ZnRuTeO6 (P42nm); r2SCAN; sizes of spin moments (with spin-orbit coupling, Ru) 1.13 μB
Ag1 Am1 Br6 Rb2 (#12); r²SCAN+rVV10; sizes of spin moments (with spin-orbit coupling, Am) 5.67 μB; net spin moment (with spin-orbit coupling) 5.85 μB per formula unit
Ir1 Pt1 Ti6 (#200); r2SCAN; sizes of spin moments (with spin-orbit coupling, Ti) 0.34 μB; net spin moment (with spin-orbit coupling) 0.70 μB per formula unit
Ca1 Mn1 Sb3 (#57); r2SCAN; sizes of spin moments (with spin-orbit coupling, Mn) 3.80 μB
Fe5 Pt6 V1 (#65); r2SCAN; sizes of spin moments (with spin-orbit coupling, V) 1.70 μB; sizes of spin moments (with spin-orbit coupling, Fe) 3.25 μB; sizes of spin moments (with spin-orbit coupling, Pt) 0.32 μB; net spin moment (with spin-orbit coupling) 15.59 μB per formula unit
Na1 Np1 P2 Pd2 (#164); r2SCAN; sizes of spin moments (with spin-orbit coupling, Np) 3.38 μB
Fe1 O5 Pb1 Pu1 (#15); r²SCAN+U; sizes of spin moments (with spin-orbit coupling, Fe) 3.75 μB; sizes of spin moments (with spin-orbit coupling, Pu) 2.58 μB
Fr4 Se4 U1 (#121); r²SCAN+rVV10; sizes of spin moments (with spin-orbit coupling, U) 1.73 μB; net spin moment (with spin-orbit coupling) 1.92 μB per formula unit
Cu2 Mn1 O6 Pa1 (#1); r²SCAN+U; sizes of spin moments (with spin-orbit coupling, Cu) 0.66 μB; sizes of spin moments (with spin-orbit coupling, Mn) 3.32 μB
Br6 Sn1 Tc1 (#12); r²SCAN+rVV10; sizes of spin moments (with spin-orbit coupling, Tc) 2.08 μB
Ba2 Ce1 Se6 U1 (#14); r²SCAN+rVV10; sizes of spin moments (with spin-orbit coupling, Ce) 0.97 μB; sizes of spin moments (with spin-orbit coupling, U) 1.21 μB; net spin moment (with spin-orbit coupling) 0.06 μB per formula unit
Ti4CoIr3 (I4/mmm); r2SCAN; sizes of spin moments (with spin-orbit coupling, Co) 1.74 μB